Computed values

NbNi<sub>2</sub> (space group Fd-3m) by vdW-DF -> unit cell volume 324.2 Å³, number of formula units Z 8, volume per atom 13.51 Å³
BaCu<sub>2</sub>In (space group P6<sub>3</sub>/mmc) by PBEsol -> unit cell volume (8 atoms) 192.8 Å³, volume per atom 24.11 Å³
VFe<sub>2</sub>SnPb<sub>2</sub> (space group Amm2) by PET-OMat-S (machine-learned potential) -> unit cell volume (Z = 2) 237.5 Å³, volume per atom 19.80 Å³
Ta16AgAu (space group C2/m) by PET-OMat-S (machine-learned potential) -> unit cell volume (Z = 2) 654.4 Å³, volume per atom 18.18 Å³
GaAlP<sub>2</sub> (space group Pmc2<sub>1</sub>) by LDA -> unit cell volume 160.7 Å³, number of atoms in the cell 8
LiCuAl<sub>2</sub>Te<sub>4</sub> (space group I-4) by PET-MAD-S 1.6 (machine-learned potential) -> unit cell volume 456.3 Å³, number of atoms in the cell 16
Zr<sub>2</sub>Ni<sub>12</sub>P<sub>7</sub> (space group P-6) by r2SCAN -> unit cell volume 246.8 Å³, number of atoms in the cell 21
NaAg7Cd4Si4S16 (space group P1) by r2SCANh -> unit cell volume 718.4 Å³, number of atoms in the cell 32
Cr<sub>5</sub>B<sub>3</sub> (space group I4/mcm) by HSE06 -> unit cell volume 282.9 Å³, number of formula units Z 4
CaSc<sub>2</sub>O<sub>4</sub> (space group Pnma) by r2SCAN -> unit cell volume 328.7 Å³, number of atoms in the cell 28
Cu<sub>2</sub>GeO<sub>3</sub> (space group Cc) by r2SCAN -> unit cell volume 298.2 Å³, number of formula units Z 4
RuRhCo2 (space group P2/m) by MACE-MPA-0 (machine-learned potential) -> unit cell volume (4 atoms) 52.33 Å³
ZrMo3Si8 (space group C222) by PBEsol -> unit cell volume 335.5 Å³, number of atoms in the cell 24
Ag<sub>2</sub>CuSn (space group Pmm2) by PBEsol -> unit cell volume 134.5 Å³, number of atoms in the cell 8
Ba<sub>2</sub>N<sub>2</sub>H (space group C2/c) by vdW-DF2 -> unit cell volume (Z = 4) 447.2 Å³
MgZn<sub>5</sub>Al (space group Pnma) by r2SCAN -> unit cell volume (28 atoms) 439.6 Å³
NaNiInCl<sub>6</sub> (space group P-31c) by r2SCAN+U -> unit cell volume 430.4 Å³, number of atoms in the cell 18
KMgP (space group P4/nmm) by r2SCAN+rVV10 -> unit cell volume 147.2 Å³, number of formula units Z 2
GeC (space group R3m) by r2SCAN -> unit cell volume (hexagonal axes) 2072 Å³, number of formula units Z 87
Mn<sub>2</sub>Fe<sub>2</sub>InGa<sub>3</sub> (space group Fmmm) by SevenNet-l3i5 (machine-learned potential) (remark: not the ground state) -> unit cell volume (32 atoms) 452.2 Å³, volume per atom 14.13 Å³
Ca2Cu2Ga (space group C2/c) by PET-MAD-S 1.6 (machine-learned potential) -> unit cell volume (20 atoms) 409.7 Å³
Ni<sub>3</sub>Rh (space group I4/mmm) by r2SCAN -> unit cell volume (8 atoms) 92.08 Å³
Cu<sub>3</sub>AlS<sub>4</sub> (space group I-42m) by MACE-MPA-0 (machine-learned potential) -> unit cell volume 294.6 Å³, number of atoms in the cell 16
Pt<sub>5</sub>Au (space group P4/mmm) by MACE-MPA-0 (machine-learned potential) -> unit cell volume 96.52 Å³, number of atoms in the cell 6